Calculated properties

[PET-OMat-S (machine-learned potential)] Sc₆Co₄NiPd in I4/mmm, No. 139: transverse speed of sound in a polycrystal = 2.748 km/s, elastic Debye temperature = 364.6 K
[PBEsol] LiCoIrSi in F4̄3m, No. 216, (1,1) superlattice: transverse speed of sound in a polycrystal = 3.316 km/s, elastic Debye temperature = 494.4 K
[PBEsol] Co₃Ni₅ in I4̄m2, No. 119: transverse speed of sound in a polycrystal = 3.527 km/s, elastic Debye temperature = 536.4 K
[MACE-MPA-0 (machine-learned potential)] Mg₄Cu₄As₃P in I4mm, No. 107: transverse speed of sound in a polycrystal = 2.529 km/s, elastic Debye temperature = 332.6 K